Simulation summary

Calculations on BaCaNb2O6 (space group P4/mmm) with GGA-PBE yield a unit-cell volume of 135.5 Å³ and a number of formula units Z of 1.
Calculations on AlICl6 (space group P2_1) with r2SCAN+D4 yield a conventional cell volume (Z = 2) of 466.7 Å³ and a volume per atom of 29.17 Å³.
With r2SCAN+rVV10, we obtain for NiPbO3 (space group R-3) a unit-cell volume (hexagonal axes, Z = 6) of 426.8 Å³.
Calculations on Li2PdIn (space group F-43m) with GGA-PBEsol yield a unit cell volume of 251.4 Å³, a number of formula units Z of 4 and a volume per atom of 15.71 Å³.
With PET-OMat-S (machine-learned potential), we obtain for RuAsSe (space group P2_1) a volume of the conventional unit cell (Z = 4) of 217.0 Å³ and a volume per atom of 18.08 Å³.
Calculations on fluorite-type SrCl2 (space group Fm-3m) with r2SCAN meta-GGA yield a unit cell volume (12 atoms) of 342.2 Å³.
With GGA-PBEsol, we obtain for Pb7S5SeTe (space group R3m) a volume of the unit cell (hexagonal axes, 42 atoms) of 1136 Å³ and a volume per atom of 27.06 Å³.
Calculations on W2Al2S7O (space group Imm2) with HSE06 hybrid DFT yield a volume of the conventional unit cell (Z = 2) of 448.6 Å³.
With CHGNet 0.3.0 (machine-learned potential), we obtain for WRuO4 (space group Pmmm) (remark: doubtful: it relaxed to a cell whose proportions differ from the given one's by over 8%) a volume of the unit cell (12 atoms) of 138.8 Å³.
Calculations on NaCa4 (space group P6_3/mmc) with r2SCAN+rVV10 yield a unit cell volume (10 atoms) of 420.9 Å³.
With MACE-MPA-0 (machine-learned potential), we obtain for LaRh2O6 (space group P-31m) a cell volume (Z = 1) of 122.9 Å³.
Calculations on Zr4HfGa (space group P4/mmm) with GGA-PBEsol yield a volume of the unit cell (Z = 1) of 125.3 Å³.
Calculations on W3MoRu2 (space group Cmmm) with PET-OMAD-S (machine-learned potential) yield a volume of the unit cell of 179.5 Å³, a number of formula units Z of 2 and a volume per atom of 14.96 Å³.
Calculations on Co3Si (space group Fm-3m) with HSE06 hybrid DFT yield a conventional cell volume (Z = 4) of 174.7 Å³.
Calculations on Li3ClI2 (space group Imm2) with HSE06 hybrid DFT yield a volume of the conventional unit cell of 339.7 Å³ and a number of atoms in the cell of 12.
With MACE-MPA-0 (machine-learned potential), we obtain for Sc3Ir2Ni (space group Cmmm) a conventional cell volume of 199.0 Å³, a number of atoms in the cell of 12 and a volume per atom of 16.59 Å³.
Calculations on TiVN2 (space group R-3m) with GFN1-xTB (tight binding) yield a cell volume (hexagonal axes) of 100.4 Å³ and a number of atoms in the cell of 12.
With r2SCAN meta-GGA, we obtain for AcMnO3 (space group Pm-3m) a unit cell volume of 62.20 Å³ and a number of atoms in the cell of 5.
Calculations on CaGe2S3 (space group I4/mmm) with r2SCAN meta-GGA yield a conventional cell volume (12 atoms) of 252.9 Å³.
With r2SCAN+rVV10, we obtain for TlLaS2 (space group R-3m) a cell volume V (hexagonal axes, Z = 3) of 346.1 Å³.
Calculations on Al2Ru (space group Fm-3m) with DFT-LDA yield a cell volume V of 191.9 Å³ and a number of atoms in the cell of 12.
With r2SCAN meta-GGA, we obtain for RaAg4S3 (space group Cmcm) a conventional cell volume (Z = 4) of 727.4 Å³.
Calculations on GaGeI3 (space group Cmcm) with r2SCAN+rVV10 yield a unit cell volume of 672.8 Å³ and a number of formula units Z of 4.
With BEEF-vdW, we obtain for PdNi3B2 (space group Fmm2) a volume of the unit cell of 233.6 Å³ and a number of atoms in the cell of 24.